Simulation summary

Ca$_3$MoN$_4$ (space group Pmn2$_1$, orthorhombic); r2SCAN; volume of the conventional unit cell 261.4 Å³; number of atoms in the cell 16; volume per atom 16.34 Å³
K$_2$CuC$_2$O$_6$ (space group Fdd2, orthorhombic); r²SCAN+D3(BJ); volume of the conventional unit cell (Z = 8) 1201 Å³